DFT results

When beta-bismuth orthotantalate is calculated with vdW-DF3-opt1, the unit cell volume (Z = 4) is 322.5 Å³.
When ScBiO₃ (P2₁/c) is calculated with r²SCAN+rVV10, the unit cell volume (Z = 4) is 275.1 Å³.